{"compound": "SrCuAs₂O₇", "space_group": "P2₁/c", "method": "r2SCAN and HSE06", "electronic permittivity": 3.08, "ionic permittivity": 4.94, "refractive index": 1.76, "birefringence": 0.064, "reflectance below the gap": 0.075, "electronic polarisability [Å³ per formula unit]": 14.6}
{"compound": "MgHgSe₂", "space_group": "Pmn2₁", "method": "HSE06", "electronic permittivity": 6.22, "refractive index": 2.49, "birefringence": 0.079, "reflectance below the gap": 0.183, "electronic polarisability [Å³ per formula unit]": 16.7}
{"compound": "WO₃", "space_group": "P2₁/c", "measured": "WO3 (phase not stated): electronic permittivity = 5 (298 K, evaporated film)", "method": "r2SCAN+U", "electronic permittivity": 5.27, "lowest optical vibration at Γ [cm⁻¹]": 57, "highest vibration at Γ, with the longitudinal shift [cm⁻¹]": 1072, "lowest polar vibration [cm⁻¹]": 134, "static birefringence": 4.97}
{"compound": "CaLaAl3O7", "space_group": "P21", "method": "r2SCAN", "electronic permittivity": 3.13, "ionic permittivity": 8.70, "refractive index": 1.77, "birefringence": 0.011, "reflectance below the gap": 0.077, "electronic polarisability [Å³ per formula unit]": 15.5}
{"compound": "K₇TaAs₄", "space_group": "Pmn2₁", "method": "HSE06", "electronic permittivity": 5.17, "refractive index": 2.27, "birefringence": 0.033, "reflectance below the gap": 0.151, "electronic polarisability [Å³ per formula unit]": 52.6}
{"compound": "BaZrO₃", "space_group": "Pm3̄m", "method": "r2SCANh", "electronic permittivity": 4.28, "lowest optical vibration at Γ [cm⁻¹]": 28, "highest vibration at Γ, with the longitudinal shift [cm⁻¹]": 811}
{"compound": "Na₃SmBr₆", "space_group": "R3̄", "method": "HSE06", "electronic permittivity": 2.89, "refractive index": 1.70, "birefringence": 0.043, "reflectance below the gap": 0.067, "electronic polarisability [Å³ per formula unit]": 28.6}
{"compound": "NH4Co(HCO2)Cl2", "space_group": "C2/c", "method": "HSE06", "electronic permittivity": 2.72, "refractive index": 1.65, "birefringence": 0.160, "reflectance below the gap": 0.060, "electronic polarisability [Å³ per formula unit]": 12.1}
{"compound": "BaSrF₄", "space_group": "I4₁/amd", "method": "r2SCAN", "electronic permittivity": 2.22, "ionic permittivity": 5.07, "refractive index": 1.49, "birefringence": 0.002, "reflectance below the gap": 0.039, "electronic polarisability [Å³ per formula unit]": 7.45}
{"compound": "NiSc2TiO6", "space_group": "R3", "method": "r2SCAN+U and HSE06", "electronic permittivity": 4.59, "ionic permittivity": 14.6, "refractive index": 2.14, "birefringence": 0.049, "reflectance below the gap": 0.132, "electronic polarisability [Å³ per formula unit]": 14.1}
{"compound": "ZnFeP₂O₇", "space_group": "P1̄", "method": "r2SCAN+U and HSE06", "electronic permittivity": 2.94, "ionic permittivity": 5.59, "refractive index": 1.71, "birefringence": 0.033, "reflectance below the gap": 0.069, "electronic polarisability [Å³ per formula unit]": 11.4}
{"compound": "KMn₂O(HPO₄)(PO₄)", "space_group": "P2₁/m", "method": "HSE06", "electronic permittivity": 3.13, "refractive index": 1.77, "birefringence": 0.040, "reflectance below the gap": 0.077, "electronic polarisability [Å³ per formula unit]": 18.1}
{"compound": "Sr₃Lu₄O₉", "space_group": "R3", "method": "r2SCAN", "electronic permittivity": 3.73, "ionic permittivity": 12.4, "refractive index": 1.93, "birefringence": 0.029, "reflectance below the gap": 0.101, "electronic polarisability [Å³ per formula unit]": 27.9}
{"compound": "Ni₂ZrSnO₆", "space_group": "R3", "method": "HSE06", "electronic permittivity": 4.33, "refractive index": 2.08, "birefringence": 0.027, "reflectance below the gap": 0.123, "electronic polarisability [Å³ per formula unit]": 14.1}
{"compound": "antifluorite Mg₂Ge", "space_group": "Fm3̄m", "measured": "electronic permittivity = 13.9, refractive index = 3.73", "method": "r2SCAN", "electronic permittivity": 13.0, "ionic permittivity": 6.60, "refractive index": 3.61, "birefringence": 0.000, "reflectance below the gap": 0.321, "electronic polarisability [Å³ per formula unit]": 12.3}
{"compound": "GdAgSe₂", "space_group": "I4₁md", "method": "r2SCAN+rVV10 and PBEsol", "remark": "has imaginary modes", "electronic permittivity": 12.1, "refractive index": 3.47, "birefringence": 0.427, "reflectance below the gap": 0.306, "electronic polarisability [Å³ per formula unit]": 18.5, "highest polar longitudinal frequency [cm-1]": 206}